Computed values

a-Fe₇₆Zr₉B₁₅
functional: r²SCAN
remark: a learned potential made the glass
density: 7.311 g/cm3
mean coordination number ⟨r⟩: 12.155
mean bond distance: 2.563 Å
per-atom formation energy: 0.020 eV atom⁻¹

EuCuSb in P6₃/mmc, #194
functional: r²SCAN
avg. Bader charge (Eu): 1.35 e
avg. Bader charge (Cu): -0.28 e
avg. Bader charge (Sb): -1.07 e

Mg7In3 in C2/m
functional: r²SCAN
n(In 5s) per atom summed over filled states: 1.6
barycentre of the filled part of the In 5s band referenced to the Fermi energy: -5.56 eV
n(In 5p) per atom summed over filled states: 3.3
barycentre of the filled part of the In 5p band referenced to the Fermi energy: -2.63 eV

zircon-type hafnium silicate, -1% uniaxial strain parallel to [001]
functional: PBEsol
strain energy per atom: 1.432 meV/atom
uniaxial stress (+ tensile, − compressive): -4.125 GPa

Ba₂AlGe₂ in Ibam, #72
functional: r²SCAN
Im ε_inter at ħω = 3 eV: 10
Im ε_inter at ħω = 5 eV: 6.8

Y₃C₂ (112̄0) in R3̄m, #166, 9.0 Å thin film
functional: SevenNet-l3i5 (machine-learned potential)
γ_surf: 1.41 J m-2

ordered TaGa₁.₅Al₀.₅ in C2/m, #12
functional: r²SCAN
avg. Bader charge (Ta): 0.06 e
avg. Bader charge (Ga): -0.24 e
avg. Bader charge (Al): 0.61 e

Hf₃Pd₂PtAl₃ in P6̄, #174
functional: r²SCAN
D(EF): 0.47 per eV per atom